Calculations on KMoO2(PO4) (Fddd) with DFT (r2SCAN) yield an electron mass (along a) of 2.1 m_e, an electron mass (along c) of 12 m_e and an electron mass (along b) of 13 m_e.
Calculations on tetragonal NaRa₄CuO₄(CO₃)₂ (#121) with DFT (r2SCAN) yield an electron mass (in the ab plane) of 0.95 m_e.
With DFT (r2SCAN), we obtain for monoclinic Fr₂Np₂O₇ (#12) an electron mass (along a) of 1.9 m_e and an electron mass (along b) of 4.0 m_e.
Calculations on monoclinic Na₄SrSi₂Te₆ (#5) with r²SCAN+rVV10 yield an electron mass (along b) of 0.40 m_e, an electron mass (at 8° from a) of 0.48 m_e and an electron mass (at 8° from the normal to the ab plane) of 0.91 m_e.